DFT results

La6RuSn2 in P-62m, #189
functional: r2SCAN meta-GGA
ρ × λ (worst axis): 32.0 ×10⁻¹⁶ Ω m²
degree of transport spin polarisation: 11 %

ScCu2In in P63/mmc, #194
functional: r2SCAN meta-GGA
ρ × λ (worst axis): 16.1 ×10⁻¹⁶ Ω m²

Ac2Ni2Se in R-3m, #166
functional: r2SCAN+rVV10
ρ × λ (worst axis): 24.8 ×10⁻¹⁶ Ω m²
degree of transport spin polarisation: -1 %

BaSn5 in Immm
functional: r2SCAN meta-GGA
ρ × λ (worst axis): 32.9 ×10⁻¹⁶ Ω m²

La4SbS3 in Pmmm, #47
functional: r2SCAN+rVV10
ρ × λ (worst axis): 27.0 ×10⁻¹⁶ Ω m²

Mn2VSe4 in C2/m, #12
functional: r2SCAN meta-GGA
ρ × λ (worst axis): 46.5 ×10⁻¹⁶ Ω m²
degree of transport spin polarisation: 100 %

Zr2CP in R-3m, #166
functional: r2SCAN meta-GGA
ρ × λ (worst axis): 26.8 ×10⁻¹⁶ Ω m²

HfTa2Ru3 in Cmmm, #65
functional: r2SCAN meta-GGA
ρ × λ (worst axis): 13.4 ×10⁻¹⁶ Ω m²
degree of transport spin polarisation: 16 %

Ti3Pd7 in C2/m
functional: r2SCAN meta-GGA
ρ × λ (worst axis): 43.1 ×10⁻¹⁶ Ω m²

Ba2ReO3N in Cmcm
functional: r2SCAN meta-GGA
ρ × λ (worst axis): 182 ×10⁻¹⁶ Ω m²
degree of transport spin polarisation: -21 %

Nb2VFe5B2 in P4/mbm, #127
functional: r2SCAN meta-GGA
ρ × λ (worst axis): 58.5 ×10⁻¹⁶ Ω m²
degree of transport spin polarisation: 3 %

Y2Pd3Al5 in Cmc21, #36
functional: r2SCAN meta-GGA
ρ × λ (worst axis): 78.2 ×10⁻¹⁶ Ω m²

Ti6RhAs2 in P-62m, #189
functional: r2SCAN meta-GGA
ρ × λ (worst axis): 29.7 ×10⁻¹⁶ Ω m²

MgTa2Ir3 in P4/mmm
functional: r2SCAN meta-GGA
ρ × λ (worst axis): 15.1 ×10⁻¹⁶ Ω m²

Hf3Ag4 in I4/mmm, #139
functional: r2SCAN meta-GGA
ρ × λ (worst axis): 54.3 ×10⁻¹⁶ Ω m²

TiZn6 in R-3m, #166
functional: r2SCAN meta-GGA
ρ × λ (worst axis): 14.8 ×10⁻¹⁶ Ω m²

Au8Al in I4/mmm, #139
functional: r2SCAN meta-GGA
ρ × λ (worst axis): 11.1 ×10⁻¹⁶ Ω m²

MgAu3Al in Pmmm
functional: r2SCAN meta-GGA
ρ × λ (worst axis): 12.4 ×10⁻¹⁶ Ω m²

Ba6AsSe2I3 in C2/m, #12
functional: r2SCAN+rVV10
ρ × λ (worst axis): 37.8 ×10⁻¹⁶ Ω m²

La2Ir2Cu in C2/c, #15
functional: r2SCAN meta-GGA
ρ × λ (worst axis): 26.9 ×10⁻¹⁶ Ω m²

U2ReSi3 in P63/mmc
functional: r2SCAN meta-GGA
ρ × λ (worst axis): 29.1 ×10⁻¹⁶ Ω m²
degree of transport spin polarisation: 34 %

RuRhPt6 in P4/mmm, #123
functional: r2SCAN meta-GGA
ρ × λ (worst axis): 8.75 ×10⁻¹⁶ Ω m²

Fe2RhPt6 in C2/m, #12
functional: r2SCAN meta-GGA
ρ × λ (worst axis): 15.1 ×10⁻¹⁶ Ω m²
degree of transport spin polarisation: 43 %

Zr2MoGe6 in C222, #21
functional: r2SCAN meta-GGA
ρ × λ (worst axis): 25.1 ×10⁻¹⁶ Ω m²